First-principles data

According to r²SCAN+rVV10, Ba3Si2As4 (C2/c) has a field gradient Vzz (Si) of -2.33 ×10²¹ V/m² and a field gradient's asymmetry (Si) of 0.79.

According to r2SCAN, Ba4Au3Al (Pmm2, no. 25) has an absorption of a small sphere in water (400 to 700 nm) of 35 μm²/μm³ and an absorption of a small sphere in water (700 to 1350 nm) of 8.9 μm²/μm³.

At the r²SCAN+D4 level, ScSbSe3 (P21/m, no. 11) shows a net magnetic moment of 0.00 μB/atom.

At the r²SCAN+rVV10 level, fcc Pd (100) deposited on cubic SrTiO3 (100) (remark: this method failed a lab check: work of separation) shows a work of separation of 1.87 J/m².

At the r2SCAN level, ZrTa2P (Cmcm, no. 63) shows a bulk modulus of 190 GPa.

At the r²SCAN with HSE06 band edges level, Cl on O's site in LaTmO3 (Pnma) (site 4c at 0.45 0.25 0.62, in the growth that favours it most) (remark: further charges may be stable) shows a formation energy with Fermi level in mid gap of 1.03 eV.

At the r2SCAN level, SrCaAu4Zn2 (R-3m, no. 166) shows a formation energy of -0.60 eV/atom.

According to r2SCAN, strontium digermanide (SrGe2) (P63mc, no. 186) has an electrons per atom (filled shells, Ge 4s) of 1.5, a band centre from the Fermi level (filled shells, Ge 4s) of -9.15 eV, an electrons per atom (filled shells, Ge 4p) of 3.1 and a band centre from the Fermi level (filled shells, Ge 4p) of -3.43 eV.